Within r2SCAN+U, Cr2Cu3O8 (P-1) is found to have a magnetisation of 0.076 T and a spin polarisation at Fermi level of -100 %.
AsBIn3P3 (Amm2) was studied in DFT (PBEsol) (remark: without LO-TO splitting), where its top optical phonon equals 603 cm-1.
In the lab, TiN on Ge shows a Schottky barrier for electrons of 0.18 eV (n-type, sputtered, annealed at 350 C, 1 nm Ti-Ge-N interlayer) and a Schottky barrier for holes of 0.5 eV (p-type, sputtered, annealed at 350 C, 1 nm Ti-Ge-N interlayer). cubic Ge(100) contacted by cubic TiN(100) was studied in r2SCAN+rVV10 with HSE06 band edges (remark: this method failed a lab check: a barrier's change between two metals on one substrate), where its electron barrier equals 0.898 eV and its hole barrier equals -0.227 eV.
Within r2SCAN+rVV10, Ca5MgSe6 (C2/m) is found to have an elastic constant (C44) of 42.6 GPa, an elastic constant (C55) of 43.2 GPa, an elastic constant (C66) of 36.8 GPa, an elastic constant (C15) of -8.7 GPa, an elastic constant (C25) of 8.1 GPa and an elastic constant (C35) of -0.3 GPa.
C21H28Cl6O3 (P1) was studied in r2SCAN+rVV10, where its electrons per atom (filled shells, Cl 3p) equals 5.1 and its band centre from the valence band top (filled shells, Cl 3p) equals -4.01 eV.
AsGePZn (I212121) (at 600 K) was studied in r2SCAN meta-GGA, where its lattice thermal conductivity (a) equals 10 W/(m K), its lattice thermal conductivity (b) equals 11 W/(m K) and its lattice thermal conductivity (c) equals 10 W/(m K).
Within r2SCAN meta-GGA, ordered Ta0.25Nb0.75Ir (Pmma) is found to have a mean Bader basin volume (Ta) of 13.0 Å³, a mean Bader basin volume (Nb) of 12.6 Å³ and a mean Bader basin volume (Ir) of 19.0 Å³.
C2Sc2Ta (P-3m1) was studied in r2SCAN meta-GGA, where its energy of formation equals -0.77 eV/atom.
Within r2SCAN meta-GGA, C3Si3Ta2V4 (C2/c) is found to have a plasma frequency of 3.22 eV, a rms Fermi velocity of 2.98 ×10⁵ m/s, a resistivity times mean free path of 15.2 ×10⁻¹⁶ Ω m², a lowest plasma frequency of 2.41 eV, a highest plasma frequency of 3.59 eV and a resistivity times mean free path along best axis of 12.7 ×10⁻¹⁶ Ω m².
Within r2SCAN meta-GGA, In3Sr (P63/mmc) (no spin) is found to have a states at Fermi level of 0.573 per eV per atom.
Co17H3Y2 (R-3m) was studied in r2SCAN meta-GGA, where its log moment slope with log volume equals 0.71 and its hydrostatic bulk modulus equals 179 GPa.
Within r2SCAN meta-GGA, double perovskite calcium orthotellurate is found to have a volume of 13.0 Å³/atom.
ScNi2Cu4 (I4/mmm) was studied in r2SCAN meta-GGA, where its plasma frequency equals 4.17 eV, its rms Fermi velocity equals 4.20 ×10⁵ m/s, its resistivity times mean free path equals 12.5 ×10⁻¹⁶ Ω m², its lowest plasma frequency equals 3.22 eV, its highest plasma frequency equals 4.57 eV and its resistivity times mean free path along best axis equals 10.5 ×10⁻¹⁶ Ω m².
Within r2SCAN meta-GGA, AlTaZr (Imma) is found to have a mean Bader basin volume (Zr) of 16.8 Å³, a mean Bader basin volume (Ta) of 23.8 Å³ and a mean Bader basin volume (Al) of 16.9 Å³.
Within r2SCAN+U, RbNiPO4 (R-3) is found to have an electron mass (in the ab plane) of 17 m_e.
Within r2SCAN meta-GGA, C12Fe8La21Sb7 (Fm-3m) is found to have a nearest neighbours (Fe–C) of 1.91 Å, a nearest neighbours (La–C) of 2.57 Å, a nearest neighbours (La–Sb) of 3.29 Å, a nearest neighbours (La–La) of 3.64 Å and a nearest neighbours (Sb–Sb) of 3.76 Å.
Within HSE06 hybrid DFT, a Ru interstitial (Ru_i) in amorphous Si3N4 (mean over sites) (remark: this method failed its lab check in oxides; a learned potential made the glass) is found to have an effective correlation energy U (charge +2) of 1.30 eV and an effective correlation energy U (charge +1) of 0.89 eV.
K2AcPu3O12 (C2/m) was studied in r2SCAN+U, where its nearest neighbours (Pu–O) equals 1.82 Å, its nearest neighbours (K–O) equals 2.66 Å and its nearest neighbours (Ac–O) equals 2.69 Å.
Fe5Ga3 (Cmmm) was studied in r2SCAN meta-GGA, where its magnetisation equals 1.50 T and its spin polarisation at Fermi level equals -12 %.
Within r2SCAN with HSE06 band edges, a Cd self-interstitial (Cd_i) in cadmium pyroborate (P-1) (remark: further charges may be stable) is found to have a zero phonon line (hole capture at charge 0) of 3.14 eV, a relaxation energy (hole capture at charge 0) of 0.99 eV, a mean phonon energy (hole capture at charge 0) of 50 meV, a lower bound on the Huang Rhys factor (hole capture at charge 0) of 19.8, a classical barrier to nonradiative capture (hole capture at charge 0) of 1.17 eV and an emission peak if radiative (hole capture at charge 0) of 2.15 eV.
Al3La2Y (Cmmm) was studied in r2SCAN meta-GGA, where its electrons per atom (filled shells, La 5d) equals 2.4, its band centre from the Fermi level (filled shells, La 5d) equals -1.97 eV, its electrons per atom (filled shells, La 4f) equals 0.2, its band centre from the Fermi level (filled shells, La 4f) equals -1.08 eV, its electrons per atom (filled shells, Y 4d) equals 2.1 and its band centre from the Fermi level (filled shells, Y 4d) equals -2.02 eV.
lanarkite (monobasic lead sulfate) was studied in r2SCAN meta-GGA, where its mean electron mass equals 0.62 m_e.
Within r2SCAN meta-GGA, O10Re2Y3 (C2/m) is found to have an energy above hull of 48 meV/atom, a cohesive energy of 6.53 eV/atom, a density of 7.39 g/cm³ and a formation energy with spin-orbit coupling of -2.798 eV/atom.
Within PET-MAD-S 1.6 (machine-learned potential), ordered Ge0.7Si0.3 (Imm2) is found to have a bulk modulus of 72 GPa.
ordered Sr0.25Ca0.75S (P4/mmm) (-0.75% uniaxial strain along [110]) was studied in HSE06 hybrid DFT, where its volume equals 24.2 Å³/atom.
Mg2O8Pt3 (C2/m) was studied in r2SCAN meta-GGA, where its hole mass (at 2° from c) equals 1.4 m_e, its hole mass (along b) equals 2.1 m_e and its hole mass (at 2° from the normal to the bc plane) equals 3.1 m_e.
Within r2SCAN meta-GGA, Co3FeV2 (C2) (+4.5% biaxial strain in the (001) plane, other dimensions held) (remark: doubtful) is found to have a net moment of 0.89 μB/atom.
A neutral Se vacancy in rock-salt GeSe (Fm-3m) (Se-rich) was studied in r2SCAN meta-GGA (remark: Another defect let the crystal relax to a form that is 14 meV per atom lower, so the crystal is unstable at 0 K, and these numbers are for the undistorted form), where its unrelaxed formation energy equals 2.50 eV and its change of net moment equals 0.0 μB.
As measured, unstrained CuGaSe2 (chalcopyrite, I-42d) has a band gap of 1.67 eV. Within HSE06 hybrid DFT, chalcopyrite copper gallium diselenide (+1.5% biaxial strain in the (110) plane) is found to have a computed band gap of 1.29 eV.
Within DFT (PBEsol), CCoCrFeY (Pmmm) (-3% biaxial strain in the (001) plane) is found to have a net moment of 0.30 μB/atom.
As measured, AuITe (P21/c) has an optical gap of 0.9 eV (approximate value, spectral reflectance). Within HISS, AuITe (P21/c) (on the r2SCAN+rVV10 structure) is found to have a computed band gap of 1.54 eV.
Within r2SCAN+rVV10, AuF7Ru (C2/c) is found to have a density of 5.17 g/cm³, an energy above competing phases of 34 meV/atom and a cohesive energy of 3.47 eV/atom.